Computed values

OPYZn (R-3m); DFT-r2SCAN; computed lowest direct bandgap 1.66 eV
CaNa2Nb2O8Ta2 (P2/m); DFT-HSE06; computed lowest direct bandgap 2.23 eV
RbK2VO4 (rubidium potassium vanadium oxide) (I-42m); DFT-HSE06; computed lowest direct bandgap 5.55 eV; computed SOC-corrected band gap 5.44 eV
K3NpTi2Se6 (potassium neptunium titanium selenide) (C2/m); DFT-HSE06; computed lowest direct bandgap 1.38 eV
Cs3ScNp2Te6 (cesium scandium neptunium telluride) (C2/m); DFT-HSE06; computed lowest direct bandgap 1.77 eV
CsCl-type BaSe; DFT-HSE06; computed lowest direct bandgap 2.25 eV; computed SOC-corrected band gap 2.04 eV; vs measured: BaSe (Fm-3m): band gap = 3.7 eV; BaSe (NaCl type, Fm-3m): smallest direct gap = 3.66 eV (single crystal, 2 K, direct gap at X point)
Fe2OSe2Sr (Pmmn); DFT-HSE06; computed lowest direct bandgap 2.58 eV
Rb3Li2UCl9 (rubidium lithium uranium chloride) (P-3m1); DFT-HSE06; computed lowest direct bandgap 3.30 eV
HO5PPt (P-1); DFT-HSE06; computed lowest direct bandgap 3.28 eV; computed SOC-corrected band gap 3.32 eV; computed minimum direct band gap with spin-orbit coupling 3.32 eV
AuAlS2 (gold aluminum sulfide) (P6_3/mmc); DFT-HSE06; computed lowest direct bandgap 2.72 eV; computed SOC-corrected band gap 2.37 eV; computed minimum direct band gap with spin-orbit coupling 2.54 eV
ZnScF5 (zinc scandium fluoride) (C2/c); DFT-HSE06; computed lowest direct bandgap 8.00 eV; computed SOC-corrected band gap 7.99 eV
Li4BiRhO6 (C2); DFT-HSE06; computed lowest direct bandgap 2.48 eV; computed SOC-corrected band gap 2.25 eV; computed minimum direct band gap with spin-orbit coupling 2.48 eV
As3Be2PSn2 (C2); DFT-HSE06; computed lowest direct bandgap 1.54 eV
Na3Li2TcO6 (C2/m); DFT-HSE06; computed lowest direct bandgap 2.75 eV; computed SOC-corrected band gap 2.65 eV
SrLaAgS3 (strontium lanthanum silver sulfide) (P2_1/m); DFT-HSE06; computed lowest direct bandgap 2.37 eV; computed SOC-corrected band gap 2.36 eV
Li3CuAt4 (I-42m); DFT-HSE06; computed lowest direct bandgap 3.20 eV; computed SOC-corrected band gap 2.39 eV; computed minimum direct band gap with spin-orbit coupling 2.39 eV
SrAc2H8 (strontium actinium hydride) (Immm); DFT-HSE06; computed lowest direct bandgap 3.54 eV; computed SOC-corrected band gap 2.41 eV; computed minimum direct band gap with spin-orbit coupling 3.52 eV
Zn3Fe2O7 (Cmc21); DFT-HSE06; computed lowest direct bandgap 1.60 eV
Ca2OP2Sr2 (I4/mmm); DFT-HSE06; computed lowest direct bandgap 1.88 eV; computed SOC-corrected band gap 1.85 eV
Sr3CaPa2N6 (strontium calcium protactinium nitride) (C2/m); DFT-HSE06; computed lowest direct bandgap 1.99 eV; computed SOC-corrected band gap 1.75 eV; computed minimum direct band gap with spin-orbit coupling 1.75 eV
RbCaAlS3 (rubidium calcium aluminum sulfide) (Cmcm); DFT-HSE06; computed lowest direct bandgap 3.62 eV; computed SOC-corrected band gap 3.62 eV
C28H28Cl6Fe2N4O2S2 (P-1); DFT-HSE06; computed lowest direct bandgap 3.78 eV; computed SOC-corrected band gap 3.76 eV
monoclinic Ag2CO3; DFT-HSE06; computed lowest direct bandgap 2.65 eV
anti-Ruddlesden-Popper OSb2Sr4; r2SCAN0; computed lowest direct bandgap 2.54 eV; computed SOC-corrected band gap 2.20 eV; D_calc 4.76 g/cm³; E_compound − E_competing phases -76 meV/atom